Ba2Fe4AsP3 in Amm2; r2SCAN meta-GGA; net spin moment 0.0 μB/atom
cubic manganese zinc carbide Mn3ZnC in No. 221, biaxial ε∥ = +1.2%, (110) plane; MS-B86bl; net spin moment 1.9 μB/atom [experiment: unstrained Mn3ZnC (cubic perovskite, Pm-3m): saturation moment per atom = 0.942 μB (ferromagnetic cubic phase, extrapolated from 231 K)]